DFT results

Pt1 Se2 in #164 / revTPSS / volume of the conventional unit cell (3 atoms) 64.14 Å³ / volume per atom 21.38 Å³
β-As2Te3 in #166 / r²SCAN+D4 / volume of the conventional unit cell (hexagonal axes) 428.0 Å³ / number of formula units Z 3 / volume per atom 28.53 Å³